Computed values

r2SCAN+rVV10 run on BaSb3 (C2/m) finished: vibrational entropy (50 K) = 38.4 J/(mol K), vibrational entropy (100 K) = 88.0 J/(mol K), vibrational entropy (200 K) = 150.4 J/(mol K), vibrational entropy (298 K) = 189.2 J/(mol K), vibrational entropy (600 K) = 258.0 J/(mol K), vibrational entropy (1000 K) = 308.8 J/(mol K)